{"formula": "CdI2", "sg": "R-3m, rhombohedral", "xc": "r2SCAN+rVV10", "electron density of states mass [m_e]": 2.0, "effective density of conduction states at 300 K [per cm³]": 7.3e+19, "distance to the next conduction band [eV]": 0.00, "hole mass [m_e]": 1.4, "hole density of states mass [m_e]": 5.2, "effective density of valence states at 300 K [per cm³]": 3e+20}
{"formula": "Cu4Zn5Zr", "sg": "P4/mmm, tetragonal", "xc": "r2SCAN meta-GGA", "field gradient Vzz (Zr) [×10²¹ V/m²]": 1.27, "field gradient's asymmetry (Zr)": 0.00, "quadrupole coupling size (Zr) [MHz]": 5.40, "highest NQR line (Zr) [MHz]": 1.62}
{"formula": "BaMnO2", "sg": "I-42d, tetragonal", "xc": "r2SCAN+U", "calculated band gap [eV]": 2.26}
{"formula": "F2Mn2OSr2Te2", "sg": "I4/mmm, tetragonal", "xc": "HSE06 hybrid DFT", "remark": "without LO-TO splitting", "top optical phonon [cm-1]": 361}
{"formula": "S3Sb2", "case": "two-dimensional crystal", "xc": "r2SCAN+D4", "mean electron mass [m_e]": 0.21}
{"formula": "Br5PbRbSn", "sg": "C2/c, monoclinic", "xc": "r2SCAN+rVV10", "field gradient Vzz (Rb) [×10²¹ V/m²]": 2.95, "field gradient's asymmetry (Rb)": 0.04, "quadrupole coupling size (Rb) [MHz]": 9.53, "highest NQR line (Rb) [MHz]": 4.77, "field gradient Vzz (Pb) [×10²¹ V/m²]": 14.1, "field gradient's asymmetry (Pb)": 0.41}
{"formula": "FeNS", "sg": "Pmn21, orthorhombic", "xc": "MACE-MPA-0 (machine-learned potential)", "energy of formation [eV/atom]": 0.10}
{"formula": "Zr2InN", "sg": "R3m", "xc": "DFT (PBEsol)", "density of states within about 0.2 eV of the Fermi level [states/eV per atom]": 0.450, "mean Fermi velocity [10⁵ m/s]": 3.779}